Simulation summary

[DFT (r2SCAN)] Ca2Ir2Sn [Immm]: distance to the convex hull = 51 meV per atom, cohesion energy = 4.94 eV atom⁻¹, electronic density of states at the Fermi level N(EF) = 0.43 per eV per atom, Sommerfeld parameter γ from the bare DOS at EF = 5.05 mJ/(mol K²), crystal density = 8.74 g/cc, formation energy E_f calculated with spin–orbit coupling (SOC) = -0.589 eV atom⁻¹